Computed values

- CuPt (space group P4/mmm): PET-OMAD-S (machine-learned potential) unit cell volume 26.47 Å³, number of atoms in the cell 2
- cerussite (lead(II) carbonate) (space group Pnma): r2SCAN+rVV10 unit cell volume (20 atoms) 258.6 Å³
- SiGe (space group R3m): r2SCAN unit cell volume (hexagonal axes) 639.0 Å³, number of formula units Z 15
- YPt2B2C (space group I4/mmm): r2SCAN unit cell volume (12 atoms) 154.2 Å³
- K2ZnSi (space group Cmcm): r2SCAN unit cell volume 488.3 Å³, number of atoms in the cell 16
- Ho2SbO2 (space group I4/mmm): PBEsol unit cell volume (Z = 2) 190.3 Å³
- Ni4GaGe3 (space group P21/m): r2SCAN unit cell volume (16 atoms) 211.5 Å³, volume per atom 13.22 Å³
- GaLuO3 (space group R32): PBE unit cell volume (hexagonal axes) 362.9 Å³, number of formula units Z 6, volume per atom 12.10 Å³
- In2TiSe3 (space group P21/m): rev-vdW-DF2 unit cell volume 298.5 Å³, number of atoms in the cell 12, volume per atom 24.88 Å³
- PbSnO3 (lead metastannate) (space group R-3): PET-OMAD-S (machine-learned potential) (remark: doubtful: it relaxed to a cell whose proportions differ from the given one's by over 8%) unit cell volume (hexagonal axes) 491.8 Å³, number of formula units Z 6
- Mg4Pt2PdAg (space group R-3m): PBEsol unit cell volume (hexagonal axes, 24 atoms) 381.6 Å³
- AgAuSn8 (space group C222): PBEsol unit cell volume 498.1 Å³, number of formula units Z 2
- Tl3USe3 (space group P21/m): r2SCAN+rVV10 unit cell volume 448.0 Å³, number of formula units Z 2
- LaZn (space group Imma): optB88-vdW unit cell volume 209.6 Å³, number of formula units Z 4
- RuPt (space group Pm-3m): optB88-vdW unit cell volume 30.41 Å³, number of atoms in the cell 2
- Fe2P-type barium diiodide: PBEsol unit cell volume (Z = 3) 359.7 Å³
- diamond cubic elemental silicon: PBE unit cell volume 163.7 Å³, number of atoms in the cell 8
- InAl2As3 (space group P3m1): PBEsol unit cell volume 147.6 Å³, number of atoms in the cell 6, volume per atom 24.60 Å³
- Co2Ni3Cu2Al7 (space group Amm2): EAM (force field) unit cell volume (28 atoms) 374.1 Å³
- CuIn2Te3I (space group Cm): r2SCAN+rVV10 unit cell volume (Z = 2) 473.6 Å³
- Sc2SnSe4 (space group C2/m): PET-OMat-S (machine-learned potential) unit cell volume 377.5 Å³, number of atoms in the cell 14
- Sc5HfGa3 (space group P63/mcm): r2SCAN unit cell volume (18 atoms) 362.0 Å³
- CaCN2 (calcium carbodiimide) (space group R-3m): HSE06 unit cell volume (hexagonal axes, Z = 3) 175.3 Å³
- Cs3SO4F (space group P-43m): SevenNet-0 (machine-learned potential) unit cell volume 214.6 Å³, number of formula units Z 1
- Cs3As5O9 (space group P31m): PBE unit cell volume 411.2 Å³, number of formula units Z 1
- Nb5Mo (space group Cmmm): MACE-MPA-0 (machine-learned potential) unit cell volume 212.6 Å³, number of atoms in the cell 12
- Mo2IrNi (space group Pmmm): r2SCAN unit cell volume 55.84 Å³, number of formula units Z 1
- Ni12CuZn3 (space group P4/mmm): r2SCAN unit cell volume 174.9 Å³, number of atoms in the cell 16
- Ga4AsPSb2 (space group I-4): r2SCAN unit cell volume 397.9 Å³, number of formula units Z 2
- Sr2ZrTiO6 (space group Fm-3m): rigid-ion Morse (force field) unit cell volume (40 atoms) 525.8 Å³
- Sb6TeSe3 (space group Pm): CHGNet 0.3.0 (machine-learned potential) unit cell volume 308.5 Å³, number of formula units Z 1
- Ir3Ru2PtSi3 (space group Amm2): PBEsol unit cell volume 248.2 Å³, number of formula units Z 2